Calculated properties

Task: estimate the r2SCAN+D3(BJ) result for triclinic C₆H₂₂Br₄N₂Sn in #2 (remark: doubtful).
Answer: hole effective mass (harmonic mean over directions) 2.921 mₑ

Q: What does r2SCAN + SOC give for monoclinic MgSb₄Se₇ in #12 (remark: The undoped crystal's own electrons and holes change the coefficient by 10 μV/K or more up to 10¹⁸ per cm³ at 600 K and up to 10¹⁹ at 900 K, and the second set's often at heavier doping and lower temperature too. Those values, of which some even have their sign reversed, hang on the gap, and on giving electrons and holes the same relaxation time. r2SCAN usually makes a gap too narrow. HSE06 gives these bands a gap of 0.57 eV)?
A: The undoped electrical conductivity normalised by relaxation time τ (third principal axis, 300 K) is 0.00011 ×10¹⁸ per Ω m s, the undoped electrical conductivity normalised by relaxation time τ (third principal axis, 600 K) is 0.023 ×10¹⁸ per Ω m s and the undoped electrical conductivity normalised by relaxation time τ (third principal axis, 900 K) is 0.15 ×10¹⁸ per Ω m s.

Task: estimate the DFT (PBEsol) result for a Si substitutional on Al (Si_Al) (site 1 of 2) in triclinic Al₃Ru₅Ta₂ in #2 (1 out of 9).
Answer: density of states N(E) averaged over approximately EF ± 0.4 eV 0.335 states/eV per atom

Q: What does DFT (r2SCAN) give for monoclinic AgZrO₅As in #15?
A: The electron m* (∥ b) is 0.40 mₑ, the effective mass of conduction electrons along a direction inclined 13° to the reciprocal lattice vector a* is 0.50 mₑ and the electron effective mass at 13° from the c axis is 0.63 mₑ.

Task: estimate the r2SCAN+rVV10 result for cubic Cr₂GaTe₄ in #227.
Answer: C11 72.8 GPa, C12 46.1 GPa and C44 29.7 GPa

Task: estimate the hybrid DFT (HSE06) result for cubic IrTa₃ in #223.
Answer: frequency of the lowest Γ-point optical mode (negative values denote imaginary frequencies) 96.90 cm⁻¹

Q: What does hybrid DFT (HSE06) give for NaTlCeCl6 in P-31c?
A: The computed Eg^dir is 2.06 eV, the computed SOC-corrected band gap is 1.91 eV and the computed smallest direct gap including spin–orbit coupling (SOC) is 1.93 eV.

Q: What does DFT (r2SCAN) give for rhombohedral CdCN₂ (cadmium carbodiimide) in #166?
A: The Fröhlich coupling constant α for electrons is 2.21, the polaron binding energy for electrons is 111 meV, the electron polaron mass is 1.0 mₑ and the mean longitudinal optical phonon energy is 49 meV.

Task: estimate the r2SCAN+U result for Li4Ni3Fe(PO4)4 in Pm.
Answer: effective mass of electrons 8.90 mₑ

Q: What does r2SCAN+rVV10 with HSE06 band edges give for Zn vacancy in Cu2ZnGeTe3S in Cm (in the growth that favours it most)?
A: The formation energy E_f of the defect with charge 0 for a Fermi level at the top of the valence band is 0.71 eV, the formation energy E_f of the defect with charge -1 for a Fermi level at the top of the valence band is 0.76 eV and the formation energy E_f of the defect with charge -2 for a Fermi level at the top of the valence band is 0.94 eV.

Task: estimate the r2SCAN+rVV10 with HSE06 band edges result for an O substitutional on As (O_As) in tetragonal Sn₂BeMgAs₄ in #82.
Answer: number of unpaired electrons per defect of charge +1 0.00, number of unpaired electrons per defect of charge 0 1 and number of unpaired electrons per defect of charge -1 0.00

Task: estimate the PET-OMat-S (machine-learned potential) result for rhombohedral Al₃CuNbTi in #160.
Answer: highest Γ-point phonon frequency of the simulation cell 518.1 cm⁻¹ and ΔH_mix relative to Nb₂CuAl₃ (R3̄m) and Ti₂CuAl₃ (R3̄m) -10.59 meV per atom

Q: What does DFT (r2SCAN) give for orthorhombic ZnAg₂GeS₄ in #31?
A: The electron occupation of the 4d subshell per silver atom is 9.8, the mean energy of the filled silver 4d states measured from the valence band edge is -3.14 eV, the electron occupation of the 3d subshell per zinc atom is 10, the mean energy of the filled zinc 3d states measured from the valence band edge is -6.84 eV, the electron occupation of the 4s subshell per germanium atom is 1.2 and the mean energy of the filled germanium 4s states measured from the valence band edge is -10.74 eV.

Task: estimate the r2SCAN+rVV10 result for monoclinic IrRhTe₄ in #10.
Answer: electron occupation of the 5p subshell per tellurium atom 4.0 and occupied Te 5p band center relative to the Fermi level -3.35 eV

Q: What does r2SCAN with HSE06 band edges give for a missing N atom (v_N) in monoclinic Y₂(CN₂)₃ (yttrium cyanamide) in #12 (Wyckoff position 4i (0.31, 0, 0.67), chemical potentials set by the decomposition products) (remark: further charges may be stable)?
A: The formation energy (EF = Eg/2) is 1.49 eV.

Q: What does DFT (r2SCAN) give for rhombohedral SnMg in #166?
A: The Sn 5s projected DOS at the Fermi level (states/eV per Sn atom) is 0.061 and the Sn 5p projected DOS at the Fermi level (states/eV per Sn atom) is 0.37.